Q: What does r2SCAN meta-GGA give for Ti₆IrPt₅ [No. 12]?
A: The resistivity times mean free path along worst axis is 14.9 ×10⁻¹⁶ Ω m².